Compound, Space group, Functional, Remark, Result
Ni4Pt4Fe, "I4/mmm, No. 139", DFT-PBEsol, -, volume of the conventional unit cell (Z = 2) 228.3 Å³
Sn3GaNb2, "Fdd2, No. 43", PET-MAD-S 1.6 (machine-learned potential), -, unit cell volume 1046 Å³; number of formula units Z 8
Zn5Mg, "P-62m, No. 189", DFT-r2SCAN, doubtful, volume of the unit cell (Z = 1) 95.22 Å³
SnInSe, "R-3m, No. 166", r2SCAN+rVV10, -, "cell volume V (hexagonal axes, Z = 6) 568.6 Å³"
Ti3TaSi4, "Pmmm, No. 47", PET-MAD-S 1.6 (machine-learned potential), -, conventional cell volume 118.1 Å³; number of formula units Z 1
IrNi12Ga3, P4/mmm, DFT-PBEsol, -, conventional cell volume (Z = 1) 178.4 Å³
ZrSiC2, "P6_3mc, No. 186", SevenNet-l3i5 (machine-learned potential), -, unit cell volume (Z = 2) 110.8 Å³
BaCdOS, P63mc, DFT-r2SCAN, -, unit cell volume (8 atoms) 191.1 Å³; volume per atom 23.89 Å³
Ag8Sb, I4/mmm, PET-OMat-S (machine-learned potential), -, volume of the unit cell (Z = 2) 335.7 Å³; volume per atom 18.65 Å³
PbZnAuCuSe4, "I-4, No. 82", BEEF-vdW, -, unit cell volume 432.3 Å³; number of atoms in the cell 16; volume per atom 27.02 Å³
SiGeO4, "I4_1md, No. 109", DFT-PBEsol, -, cell volume V 207.2 Å³; number of formula units Z 4
PrMnSi, P4/nmm, DFT-r2SCAN, -, cell volume V (6 atoms) 128.6 Å³; volume per atom 21.43 Å³
AcSc14Te15, P63/mcm, r2SCAN+rVV10, -, conventional cell volume 1579 Å³; number of atoms in the cell 60
cubic GeTe, "Fm-3m, No. 225", r2SCAN0, -, unit cell volume (Z = 4) 210.6 Å³
Nb2TaCaO6, "Amm2, No. 38", DFT-PBEsol, -, cell volume 247.4 Å³; number of atoms in the cell 20
SnPb2SSe2, "P-3m1, No. 164", PET-MAD-S 1.6 (machine-learned potential), -, volume of the conventional unit cell (6 atoms) 167.7 Å³